Computed values

Within r2SCAN, Au2Pd3Mn3 (space group Cmmm, #65) is found to have a mean Bader charge (Mn) of 0.91 e, a mean Bader charge (Pd) of -0.43 e and a mean Bader charge (Au) of -0.72 e.

Within r2SCAN, MgAu4Zn3 (space group R3) is found to have a density of 12.83 g/cm³, an energy above competing phases of 7 meV/atom and a states at Fermi level of 0.26 per eV per atom.